{"compound": "Tl3YAc2S6", "space_group": "C2/m", "method": "r2SCAN+rVV10", "energy above hull [meV/atom]": 44, "cohesive energy [eV/atom]": 4.84, "density [g/cm³]": 6.41, "formation energy with spin-orbit coupling [eV/atom]": -1.674}
{"compound": "Zr4Pt2O", "space_group": "No. 139", "method": "r2SCAN", "plasma frequency [eV]": 2.27, "rms Fermi velocity [×10⁵ m/s]": 3.16, "resistivity times mean free path [×10⁻¹⁶ Ω m²]": 33.6, "lowest plasma frequency [eV]": 1.50, "highest plasma frequency [eV]": 2.56, "resistivity times mean free path along best axis [×10⁻¹⁶ Ω m²]": 27.8}
{"compound": "Ca5(PO4)3F", "space_group": "P63/m", "method": "a fit to the RPA's screening (on r2SCAN's bands)", "inverse range of the screening [Å⁻¹]": 1.44}
{"compound": "Y2Rh3IrP4", "space_group": "No. 115", "method": "r2SCAN", "plasma frequency [eV]": 3.57, "rms Fermi velocity [×10⁵ m/s]": 4.49, "resistivity times mean free path [×10⁻¹⁶ Ω m²]": 19.5, "lowest plasma frequency [eV]": 2.70, "highest plasma frequency [eV]": 3.93, "resistivity times mean free path along best axis [×10⁻¹⁶ Ω m²]": 16.5}
{"compound": "C16 Zr2Ni", "space_group": "No. 140", "method": "vdW-DF-cx", "elastic constant C33 [GPa]": 173, "elastic constant C44 [GPa]": 27.8, "elastic constant C66 [GPa]": 9.8, "expt.": "C33 144.8 GPa (single crystal, 293 K), C44 23.99 GPa (single crystal, 293 K), C66 9.66 GPa (single crystal, 293 K)"}
{"compound": "Ag3VS4", "space_group": "No. 215", "method": "r2SCAN+rVV10", "formation energy [eV/atom]": -0.41}
{"compound": "Ca3Al3SbSi2O14", "space_group": "No. 150", "method": "r2SCAN", "field gradient Vzz (Ca) [×10²¹ V/m²]": -1.61, "field gradient's asymmetry (Ca)": 0.50, "quadrupole coupling size (Ca) [MHz]": 1.59, "highest NQR line (Ca) [MHz]": 0.331, "field gradient Vzz (Al) [×10²¹ V/m²]": -2.10, "field gradient's asymmetry (Al)": 0.15}
{"compound": "Cs2YInI6", "space_group": "Fm-3m", "method": "r2SCAN+rVV10", "nearest neighbours (Y–I) [Å]": 3.00, "nearest neighbours (In–I) [Å]": 3.25, "nearest neighbours (Cs–I) [Å]": 4.42}